Na2Ni2O4I (space group C2/m)
functional: DFT-r2SCAN
computed band gap: 0.15 eV

Cl$_6$K$_2$Ti (space group I4/m, #87)
functional: DFT-r2SCAN
computed band gap: 2.46 eV

rutile F$_2$Mg (space group P4$_2$/mnm, #136), +1% uniaxial strain along [001]
functional: LAK
computed band gap: 7.94 eV
measured: unstrained F2Mg (P42/mnm): band gap = 12.0 eV

zinc-blende CdS (space group F-43m)
functional: DFT-PBE
computed band gap: 1.00 eV
measured: band gap = 2.4 eV (sphalerite)

K3LuF6 (space group Fm-3m)
functional: DFT-r2SCAN
computed band gap: 5.40 eV

Ti2RuC (space group P63/mmc)
functional: DFT-PBEsol
computed band gap: 0.00 eV

As$_2$CoMnRb (space group P4/mmm, #123)
functional: DFT-r2SCAN
computed band gap: 0.00 eV

F$_6$Na$_2$Zr (space group Fddd, #70)
functional: DFT-HSE06
computed band gap: 9.07 eV